Formula	Space group	Theory	Volume [Å³/atom]
orthorhombic CsCr3OS3	Cmmm	r2SCAN	22.0